Simulation summary

We ran r2SCAN+D4 on ordered In$_{0.25}$Ga$_{0.75}$As$_{0.5}$Sb$_{0.5}$ (space group Amm2) and found that its E$_{form}$ is -0.27 eV/atom.
We ran r2SCAN with HSE06 band edges on Ni on the Ga site (Ni$_\text{Ga}$) in Ga$_4$TiO$_8$ (space group C2/m) (Wyckoff position 4i (0.24, 0, 0.64)) (remark: further charges may be stable) and found that its zero-phonon energy for electron capture at a centre of charge 0 is 2.23 eV, its relaxation energy for electron capture in charge state 0 is 1.03 eV, its ⟨ħω⟩ (e⁻ capture, initial q = 0) is 72 meV, its lower-bound estimate of the Huang–Rhys parameter S for electron trapping in charge state 0 is 14.3, its classical barrier for electron capture by multiphonon emission at a center of charge 0 is 0.35 eV and its PL band maximum ħω_max for radiative capture of a CBM electron in charge state 0 is 1.20 eV.
When Cs$_4$KCd$_3$F$_{12}$ (space group Im-3m) is calculated with r2SCAN meta-GGA, the spontaneous magnetization is 0.031 T and the spin polarization ratio at the Fermi level is -99 %.
We ran HSE06 hybrid DFT on the (11-20) surface of LaHfGe$_3$ (space group P6$_3$/mmc) (thickness t = 9.6 Å) and found that its calculated bandgap is 0.00 eV.
We ran DFT (PBEsol) on Ir$_7$Pd$_2$ (space group P-31m) (using the Ir$_7$Ni$_2$ cell parameters) and found that its electronic DOS in a window of about ±0.2 eV centered on the Fermi energy is 1.053 states/eV per atom.
When C$_7$H$_7$Cl$_2$CuN$_7$ (space group P-1) (at p = 3 GPa) is calculated with mTASK, the maximum atom-resolved spin moment is 0.606 μ_B.
We ran SevenNet-0 (machine-learned potential) on Ag8SeF6 (space group R-3) and found that its min. optical phonon freq. at Γ (imag. as negative) is 12.08 1/cm.
When Mg on the La site (Mg$_\text{La}$) in KLaS$_2$ (space group R-3m) is calculated with HSE06 hybrid DFT, the (3+/1+) defect level above the top of the valence band is 0.77 eV, the (3+/1+) defect level below the bottom of the conduction band is 2.72 eV, the (1+/1−) defect level above the top of the valence band is 1.15 eV and the (1+/1−) defect level below the bottom of the conduction band is 2.33 eV.
We ran DFT (PBEsol) on Ga$_6$PAs$_5$ (space group C2) (ε = +3% along [100], all other strain components zero) and found that its electron band mass is 0.03 mₑ.
We ran HSE06 hybrid DFT on Ca$_2$Co$_2$BSi (space group Immm) (-3% isotropic strain within the (100) plane) and found that its electronic DOS in a window of about ±0.2 eV centered on the Fermi energy is 0.282 states/eV per atom and its ⟨σ$_∥$⟩ (tension positive) is -5.612 GPa.
We ran r2SCAN meta-GGA on Sr$_3$Ni$_4$As$_4$ (space group Immm) and found that its bare conduction-electron plasma energy E$_p$ is 3.09 eV, its minimum unscreened ħω_p over polarizations is 2.43 eV, its lowest bulk plasmon energy is 14.67 eV, its fraction of incident sunlight absorbed by an opaque specimen is 52 %, its visible light transmittance of a 10 nm film is 41 % and its bandwidth of hyperbolic dispersion is 0.00 eV.
We ran r2SCAN+rVV10 on the VN(100) (Fm-3m)/Al$_5$C$_3$N(0001) (P6$_3$/mmc) interface and found that its shortest film–substrate distance is 2.01 Å and its interface dipole is 0.35 eV.